Computed values

Crystal & Space group & Functional & Result \\
\hline
LiMgTiSbO6 & R3 & r2SCAN meta-GGA & volume of the unit cell (hexagonal axes) 308.4 Å³; number of formula units Z 3 \\
RaGa$_{2}$H$_{6}$ & R3m & PET-MAD-S 1.6+D3(BJ) (machine-learned potential) & volume of the conventional unit cell (hexagonal axes, 27 atoms) 461.4 Å³ \\